* rock-salt MgS (Fm-3m): HSE06@PBE calculated VBM–CBM gap 3.90 eV
* tetragonal KAgMgTe2 (I-4m2): HSE06 calculated VBM–CBM gap 2.27 eV
* LiZn2BO4 (Pmc21): r2SCAN calculated VBM–CBM gap 3.50 eV
* Ti2PtAl (P3m1), on the lattice of Ti2CuAl: r2SCAN+SOC calculated VBM–CBM gap 0.00 eV